Simulation summary

compound  symmetry  case  functional  result
CoGe2  No. 225  spin-orbit: if heavy  r2SCAN with the coupling to phonons  Sommerfeld coefficient γ (r2SCAN, SOC-corrected where applicable) 4.64 mJ/(mol K²)
Ti2MoZn  No. 225  spin-orbit: if heavy  r2SCAN with the coupling to phonons  Sommerfeld coefficient γ (r2SCAN, SOC-corrected where applicable) 20.41 mJ/(mol K²)
Pd3S  No. 63  spin-orbit: if heavy  r2SCAN with the coupling to phonons  Sommerfeld coefficient γ (r2SCAN, SOC-corrected where applicable) 2.52 mJ/(mol K²)
Lu2AsTe  No. 166  -  Eliashberg theory (on r2SCAN's linear response, with PBEsol's spin-orbit correction)  Sommerfeld coefficient γ (r2SCAN, SOC-corrected where applicable) 4.50 mJ/(mol K²); anisotropic Eliashberg T_c (r2SCAN, with any spin-orbit correction) 0.0 K; total EPC strength 0.32; superconducting critical temperature T_c from the isotropic Eliashberg equations 0.0 K; λ × mean-squared phonon energy from r2SCAN (SOC correction included, if any) 63 meV²; logarithmic average phonon frequency ω_log in r2SCAN, including any spin-orbit correction 11.9 meV
BeAl4  No. 87  spin-orbit: if heavy  r2SCAN with the coupling to phonons  Sommerfeld coefficient γ (r2SCAN, SOC-corrected where applicable) 6.28 mJ/(mol K²)
Ca3Al2Ge2  No. 71  -  r2SCAN with the coupling to phonons  Sommerfeld coefficient γ (r2SCAN, SOC-corrected where applicable) 5.05 mJ/(mol K²)
LiPt7  Fm-3m  -  Eliashberg theory (on r2SCAN's linear response, with PBEsol's spin-orbit correction)  Sommerfeld coefficient γ (r2SCAN, SOC-corrected where applicable) 31.84 mJ/(mol K²); anisotropic Eliashberg T_c (r2SCAN, with any spin-orbit correction) 1.0 K; r2SCAN electron-phonon coupling constant λ including any spin-orbit correction 0.48; isotropic Eliashberg T_c (r2SCAN, SOC-corrected where applicable) 0.8 K; London magnetic penetration depth of the defect-free crystal (r2SCAN plus any SOC correction) 41 nm; ξ_0 (clean limit, r2SCAN + any SOC correction) 501 nm
BaAuZn2Ge  I4mm  -  Eliashberg theory (on r2SCAN's linear response, with PBEsol's spin-orbit correction)  Sommerfeld coefficient γ (r2SCAN, SOC-corrected where applicable) 5.69 mJ/(mol K²); anisotropic Eliashberg T_c (r2SCAN, with any spin-orbit correction) 0.5 K; total EPC strength 0.471; isotropic Eliashberg T_c (r2SCAN, SOC-corrected where applicable) 0.5 K; London magnetic penetration depth of the defect-free crystal (r2SCAN plus any SOC correction) 50 nm; ξ_0 (clean limit, r2SCAN + any SOC correction) 1514 nm
Dy2Pd2In  P4/mbm  -  r2SCAN with the coupling to phonons  Sommerfeld coefficient γ (r2SCAN, SOC-corrected where applicable) 7.71 mJ/(mol K²)
Y3InO  No. 221  spin-orbit: if heavy  r2SCAN with the coupling to phonons  Sommerfeld coefficient γ (r2SCAN, SOC-corrected where applicable) 9.64 mJ/(mol K²)
Mg3B5C  No. 187  spin-orbit: if heavy  r2SCAN with the coupling to phonons  Sommerfeld coefficient γ (r2SCAN, SOC-corrected where applicable) 5.02 mJ/(mol K²)
V2CP MAX phase  -  spin-orbit: if heavy  r2SCAN with the coupling to phonons  Sommerfeld coefficient γ (r2SCAN, SOC-corrected where applicable) 5.10 mJ/(mol K²)